Computed values

Zr2GaN [P63/mmc] by r²SCAN => g(E<sub>F</sub>) 0.31 per eV per atom
Ag2ZnSiS4 [Pc] by r²SCAN => one-dimensional rms displacement of Ag atoms at 0 K 0.054 Å, one-dimensional rms displacement of Zn atoms at 0 K 0.050 Å, one-dimensional rms displacement of Si atoms at 0 K 0.048 Å, one-dimensional rms displacement of S atoms at 0 K 0.053 Å
ordered Mg<sub>0.25</sub>Zn<sub>0.75</sub>O [Cmmm, no. 65] by LDA => volume per atom 9 Å³ per atom
Nb<sub>2</sub>CaO<sub>4</sub> [Pbcm, no. 57], at T = 300 K by r²SCAN => third-order force as a percentage of the second-order force for classical thermal displacements 11, 4ph percentage of the scattering rate of heat-carrying modes 3, wave-like tunneling share of κ<sub>L</sub> in percent 1
PbGeB<sub>2</sub>O<sub>6</sub> [R-3, no. 148] by r²SCAN => E_above_hull 26 meV per atom, cohesive energy 5.73 eV per atom, density 5.98 g/cm^3, formation energy with SOC -2.077 eV per atom
Sn<sub>2</sub>InTe<sub>4</sub> [I-42d, no. 122] by r²SCAN+rVV10 => average QTAIM charge of In 0.83 e, average QTAIM charge of Sn 0.75 e, average QTAIM charge of Te -0.58 e
orthorhombic lanthanum gallate, Ga vacancy defect (VGa) by r²SCAN with HSE06 band edges (remark: further charges may be stable) => E<sub>ZPL</sub> (electron capture, initial charge -2) 4.07 eV, lattice reorganization energy λ (e⁻ capture, initial q = -2) 1.08 eV, avg. phonon energy (e⁻ capture at q = -2) 48 meV, lower limit on the Huang–Rhys factor for electron capture by a center of charge -2 22.4, classical energy barrier to non-radiative electron capture by the defect in charge state -2 2.08 eV, PL band maximum ħω_max for radiative capture of a CBM electron in charge state -2 2.99 eV
orthorhombic lanthanum titanium trioxide [Pnma, no. 62] by HSE => E<sub>g</sub> (HSE06) 1.72 eV [experimental value: band gap 0.2 eV (orthorhombic perovskite, Pbnm)]
Na3Ce2TiSe6 [C2/m] by r²SCAN+rVV10 => volume per atom 25 Å³ per atom
ThCaRb<sub>2</sub>S<sub>4</sub> [P2/m, no. 10] by r²SCAN+rVV10 => ΔH<sub>f</sub> -2.1 eV per atom
ordered In<sub>0.4</sub>Ga<sub>0.6</sub>As [Imm2, no. 44], +1% (001) biaxial strain by GFN1-xTB (tight binding) => energy relative to the unstrained structure 1.136 meV per atom, average in-plane stress (tensile positive) 0.734 GPa
Ni2MnBr6 [C2/m] by HSE => calculated bandgap 3.1 eV
IrCo<sub>2</sub>Ta [I-4m2, no. 119] by r²SCAN => volume magnetization μ<sub>0M</sub> 0.58 T, spin polarisation P(E<sub>F</sub>) -42 %
Pt<sub>2</sub>Ca<sub>3</sub>Ba<sub>2</sub> [C2/m, no. 12] by r²SCAN => K<sub>0</sub> 20 GPa
Ti4Ga2CN [P-3m1] by r²SCAN => titanium 3d density of states at the Fermi energy per eV per titanium atom 0.77, gallium 4s density of states at the Fermi energy per eV per gallium atom 0.014, gallium 4p density of states at the Fermi energy per eV per gallium atom 0.12, carbon 2p density of states at the Fermi energy per eV per carbon atom 0.025, nitrogen 2p density of states at the Fermi energy per eV per nitrogen atom 0.018
Cu<sub>2</sub>O (cuprous oxide) [Pn-3m, no. 224], interstitial Ni (Ni<sub>i</sub>) diffusion, cuprite, q=+1, unpaired electrons: 1 by HSE => migration barrier in all three dimensions 0.34 eV
ordered Hg<sub>0.4</sub>Zn<sub>0.6</sub>S<sub>0.4</sub>Te<sub>0.6</sub> [R3m, no. 160], +3% uniaxial deformation along [1-100] by GGA-PBEsol => energy relative to the unstrained structure 3.245 meV per atom, uniaxial stress σ (positive in tension) 1.433 GPa
Ta<sub>2</sub>SnTe<sub>4</sub> [P2<sub>1</sub>/c, no. 14] by r²SCAN+rVV10 => average QTAIM charge of Sn 0.05 e, average QTAIM charge of Ta 1.13 e, average QTAIM charge of Te -0.58 e
RuCoSe<sub>4</sub> [P2<sub>1</sub>/c, no. 14] by r²SCAN => site magnetic moment (max.) 1.20 μ_B, volume magnetization μ<sub>0M</sub> 0.11 T, modulus of the electron spin polarization P(E<sub>F</sub>) 97 %, magnetic energy difference ΔE = E<sub>other</sub> − E<sub>FM</sub> (lowest-energy other order) 13 meV per magnetic atom
Tm<sub>9</sub>Ca<sub>4</sub>O<sub>8</sub>H<sub>4</sub>F<sub>15</sub> [P6<sub>3</sub>mc, no. 186] by HSE (remark: 4f levels left out) => calculated bandgap 2.4 eV
Sr2GaSbO6 [I4/m], Fe on Ga's site by r²SCAN with HSE06 band edges => E<sub>ZPL</sub> (electron capture, initial charge +1) 2.19 eV, lattice reorganization energy λ (e⁻ capture, initial q = +1) 0.96 eV, avg. phonon energy (e⁻ capture at q = +1) 80 meV, lower limit on the Huang–Rhys factor for electron capture by a center of charge +1 11.9
Ag<sub>2</sub>YSb<sub>2</sub> [Cmcm, no. 63] by r²SCAN => reflectivity at 450 nm 48 %, reflectivity at 550 nm 46 %, reflectivity at 633 nm 47 %, reflectivity at 650 nm 48 %
4H-SiC [P63mc], +3% biaxial strain in the (10-10) plane by AM05 => energy relative to the unstrained structure 29.84 meV per atom, average in-plane stress (tensile positive) 14.51 GPa
SnAg<sub>2</sub>S<sub>2</sub>Se [Cmc2<sub>1</sub>, no. 36], (100) facet, d<sub>slab</sub> = 18.3 Å by HISS+SOC => surface ionization energy 6.2 eV
ordered AlSb<sub>0.75</sub>As<sub>0.25</sub> [P-43m, no. 215] by HSE06+D3 => net spin moment 0.0 μ_B/atom
La3NS3 [Pnma], (001) surface, ending in half a plane of S over S by r²SCAN => outward displacement of the outermost S atoms relative to the slab centre -0.17 Å
CrB-type tantalum monoboride by r²SCAN => superconducting Tc (mu* = 0.10) 0.00 K, superconducting Tc (mu* = 0.16) 0.00 K
SrCaMg30O32 [P4/mmm] by r²SCAN => ⟨V<sub>Bader</sub>⟩(Sr) 13.1 Å³, ⟨V<sub>Bader</sub>⟩(Ca) 9.8 Å³, ⟨V<sub>Bader</sub>⟩(Mg) 4.6 Å³, ⟨V<sub>Bader</sub>⟩(O) 14.5 Å³
Re4Si7 [Cm] by r²SCAN => ⟨V<sub>Bader</sub>⟩(Re) 17.6 Å³, ⟨V<sub>Bader</sub>⟩(Si) 11.5 Å³
Bi4TeSe5 [Cm] by PET-OMat-S+D3(BJ) (machine-learned potential) => volume per atom 29 Å³ per atom
PtCu3 [C2/m], on the lattice of PtAu3 by GGA-PBEsol => electronic density of states near the Fermi level (within about 0.2 eV) 0.465 states/eV per atom, avg. Fermi velocity v<sub>F</sub> 5.780 10⁵ m/s
film of hexagonal WC (10-10) on tetragonal MnAl (101) by r²SCAN+rVV10 => ideal work of separation 4.36 J m-2, smallest cross-interface atomic separation 1.89 Å, contact potential difference (CPD) 0.709 eV